Calculated properties

| crystal | space group | method | Reuss bulk modulus at 300 K by r2SCAN [GPa] |
|---|---|---|---|
| Nd2Co2In | Cmmm | r²SCAN, Reuss's bound at 300 K | 62.3 |
| thorium nitride fluoride (ThNF) | R-3m | r²SCAN, Reuss's bound at 300 K | 138.0 |
| CaAs2O6 | P-31m | r²SCAN, Reuss's bound at 300 K | 115.9 |
| lithium orthotitanate (Li4TiO4) | Cmcm | r²SCAN, Reuss's bound at 300 K | 78.7 |